Computed values

compound & symmetry & system & theory & remark & result \\
\hline
tetragonal BaSr$_2$PbF$_8$ & I4/mmm & - & r²SCAN & - & one-dimensional √⟨u²⟩ for Pb at 0 K 3.4 pm; one-dimensional √⟨u²⟩ for Pb at 300 K 9.2 pm \\
ternary skutterudite Ge$_3$Ir$_2$S$_3$ & R$\bar{3}$ & arsenic-for-sulfur substitution, Wyckoff position 18f (0.05, 0.6, 0.1), at the chemical potential limit most favorable to the defect & r2SCAN with HSE06 band edges & - & defect formation energy ΔH$_D$,q (q = 0, E$_F$ = E$_V$) 0.51 eV; defect formation energy ΔH$_D$,q (q = -1, E$_F$ = E$_V$) 0.52 eV \\
GaAl2N3 & Cc & N vacancy, site 4a at 0.37 0.41 0.12, in the growth that favours it most & r2SCAN with HSE06 band edges & - & formation energy with the Fermi level at midgap 2.43 eV \\
rhombohedral Ni$_2$HfSnO$_6$ & R3 & - & r2SCAN+U & - & effective density of states in the valence band at 300 K 1e+21 cm⁻³; splitting between the top valence band and the next same-spin band 0.00 eV; E$_{VBM}$ − E$_{VBM}$(opposite spin) 0.10 eV \\
PtTeS on arsenene & - & - & r2SCAN+rVV10 & - & interlayer binding energy 14.90 meV Å⁻²; vdW gap width 3.317 Å; interface dipole energy 0.417 eV \\
orthorhombic SmPdGa & Pnma & - & linear response in r2SCAN & - & electron-phonon coupling constant 0.607 \\
rhombohedral V$_3$MoO$_6$ & R3 & - & r2SCAN+U+rVV10 & - & shear modulus μ 60 GPa; Young's modulus 166 GPa \\
Er$_3$Si$_5$(11$\bar{2}$1)/Si(001) interface with C substituted for Si & - & impurity sheet density 1.69×10¹⁴ cm⁻² & r²SCAN & another sort of site lies lower; a nearly equal site gives another shift; an idealized interface; this method failed its lab check & electron injection barrier at the contact 0.49 eV; φ$_B$,p 0.29 eV \\
monoclinic BeAs$_2$ & C2/c & holes & r2SCAN + SOC & The undoped crystal's own electrons and holes change the coefficient by 10 μV/K or more up to 10¹⁸ per cm³ at 600 K and up to 10¹⁹ at 900 K, and the second set's often at heavier doping and lower temperature too. Those values hang on the gap, and on giving electrons and holes the same relaxation time. r2SCAN usually makes a gap too narrow. HSE06 gives these bands a gap of 0.92 eV & peak thermoelectric power factor per relaxation time at 300 K for a thermopower magnitude of 100 μV/K or more 5.1 ×10¹⁰ W/(m K² s); peak thermoelectric power factor per relaxation time at 600 K for a thermopower magnitude of 100 μV/K or more 27 ×10¹⁰ W/(m K² s) \\
tetragonal ordered Mg$_{0.75}$Zn$_{0.25}$O & P4/mmm & - & r²SCAN & - & a-axis thermal pressure coefficient at 300 K 5.6 MPa/K; ∂P$_b$/∂T at constant strain at 300 K 5.6 MPa/K; ∂P$_c$/∂T at constant strain at 300 K 5.6 MPa/K \\
K5CmMo4O16 & P2/m & - & r²SCAN & - & energy above hull (E$_{hull}$) 4 meV atom⁻¹; crystal binding energy relative to isolated atoms 5.34 eV atom⁻¹; crystal density 4.11 g/cm^3; total magnetic moment 7 μB per formula unit; DFT+SOC formation energy -2.411 eV atom⁻¹ \\
monoclinic Sr$_5$Ge$_2$N$_6$ & C2/c & nitrogen self-interstitial, at the chemical potentials of the host's decomposition phases & r2SCAN with HSE06 band edges & further charges may be stable & defect formation energy ΔH$_D$,q (q = +1, E$_F$ = E$_V$) 0.83 eV; defect formation energy ΔH$_D$,q (q = 0, E$_F$ = E$_V$) 2.05 eV; defect formation energy ΔH$_D$,q (q = -1, E$_F$ = E$_V$) 3.83 eV; defect formation energy ΔH$_D$,q (q = -2, E$_F$ = E$_V$) 6.84 eV \\